{"formula": "SrPt2SnGe", "sg": "P4/nmm", "xc": "r2SCAN+SOC", "energy of formation [eV per atom]": -0.83}
{"formula": "Sr2CaWO6", "sg": "I4/m", "case": "Sr on Ca's site", "xc": "r2SCAN with HSE06 band edges", "remark": "The perfect crystal gains by a distortion that a defect or a carrier set off in another calculation, so it is probably unstable at 0 K, and these numbers are for the undistorted form", "zero phonon line (electron capture at charge +1) [eV]": 3.28, "relaxation energy (electron capture at charge +1) [eV]": 1.41, "mean phonon energy (electron capture at charge +1) [meV]": 49, "classical barrier to nonradiative capture (electron capture at charge +1) [eV]": 0.61, "emission peak if radiative (electron capture at charge +1) [eV]": 1.86, "emission width at 300 K (electron capture at charge +1) [eV]": 0.72}
{"formula": "Pt3Au", "sg": "Pm-3m", "xc": "r2SCAN", "density of states within about 0.4 eV of the Fermi level [states/eV per atom]": 1.033}
{"formula": "face-centered cubic argon", "case": "-0.8% biaxial strain in the (111) plane", "xc": "LDA", "energy relative to the unstrained cell [meV/atom]": 0.192, "mean in-plane stress, positive in tension [GPa]": -0.132}
{"formula": "Zr2RhAu3", "sg": "P4mm", "xc": "r2SCAN", "bulk modulus [GPa]": 169}
{"formula": "Zn3BN3", "sg": "P3", "xc": "r2SCAN", "energy of formation [eV per atom]": -0.33}
{"formula": "Y12Co6Sn", "sg": "Im-3", "xc": "r2SCAN", "bulk modulus [GPa]": 55}
{"formula": "BiScIn2S6", "sg": "P2_1/m", "xc": "r2SCAN+rVV10", "energy of formation [eV per atom]": -0.98}
{"formula": "Zr4AgZn", "sg": "P4/mmm", "xc": "r2SCAN", "states at the Fermi level [per eV per atom]": 0.81}
{"formula": "CaAgSbTe3", "sg": "P2_1/m", "case": "Dy(Ca) center", "xc": "HSE06", "remark": "4f levels left out", "transition level above valence band (+1/-1) [eV]": 0.95, "transition level below conduction band (+1/-1) [eV]": 0.27}
{"formula": "Ba2Sn3O8", "sg": "C2/m", "case": "F(O) center, site 4i at 0.4 0 0.52", "xc": "r2SCAN with HSE06 band edges", "unpaired electrons (charge +1)": 0.00, "unpaired electrons (charge 0)": 1, "unpaired electrons (charge -1)": 0.00}
{"formula": "Sn6PoSe5", "sg": "C2/m", "xc": "r2SCAN+rVV10", "nearest neighbours (Sn–Se) [Å]": 2.91, "nearest neighbours (Sn–Po) [Å]": 3.15}